Calculated properties

orthorhombic ZrCs4Te3Se [Pnma] by r2SCAN → density ρ 4.02 g/cc, energy relative to competing phases -9 meV per atom, energy of cohesion 3.36 eV atom⁻¹
LiMn2N3 [Cmc21] by r2SCAN → density ρ 4.05 g/cc, energy relative to competing phases 133 meV per atom, energy of cohesion 4.16 eV atom⁻¹, density of states at the Fermi level 0.24 per eV per atom
monoclinic W2GdLiB6 [Pm] by r2SCAN → density ρ 8.98 g/cc, energy of cohesion 6.28 eV atom⁻¹, density of states at the Fermi level 0.19 per eV per atom
cubic Sc3SiN [Pm-3m] by r2SCAN → density ρ 3.62 g/cc, energy relative to competing phases 72 meV per atom, energy of cohesion 5.54 eV atom⁻¹, density of states at the Fermi level 0.54 per eV per atom
Sr6O3N2 [C2/m] by PBE → density ρ 4.36 g/cc, energy relative to competing phases 68 meV per atom, energy of cohesion 4.35 eV atom⁻¹
monoclinic Sn2Hf5Te4S8 [C2/m] by r2SCAN+rVV10 → density ρ 6.01 g/cc, energy relative to competing phases 49 meV per atom, energy of cohesion 5.25 eV atom⁻¹
rhombohedral Bi2SrTe4 [R-3m] by r2SCAN+rVV10 → density ρ 6.74 g/cc, energy relative to competing phases 41 meV per atom, energy of cohesion 3.17 eV atom⁻¹
monoclinic Th3Ca3Sb2Se6 [C2] by r2SCAN → density ρ 6.77 g/cc, energy relative to competing phases 119 meV per atom, energy of cohesion 4.97 eV atom⁻¹
orthorhombic ZnK2O2 [Ibam] by r2SCAN → density ρ 3.49 g/cc, energy relative to competing phases -18 meV per atom, energy of cohesion 3.25 eV atom⁻¹ [measured: density = 3.45 g/cm³ (single crystal, X-ray density)]
KCaBN2 [I4mm] by r2SCAN → density ρ 2.49 g/cc, energy of cohesion 4.68 eV atom⁻¹
orthorhombic Be3CaO4 [Ama2] by r2SCAN → density ρ 2.83 g/cc, energy of cohesion 6.08 eV atom⁻¹
LaVN3 [Pm-3m] by PBE → density ρ 6.49 g/cc, energy of cohesion 5.94 eV atom⁻¹, density of states at the Fermi level 0.50 per eV per atom